Compound; Space group; Functional; Unit cell volume [Å³]; Number of atoms in the cell
PdCuBrCl₃; Pbam; r²SCAN+rVV10; 557.0; 24